Calculated properties

When Mg3Nb2Se8 (space group C2/m) is calculated with SevenNet-l3i5 (machine-learned potential), the volume of the unit cell is 681.4 Å³ and the number of formula units Z is 2.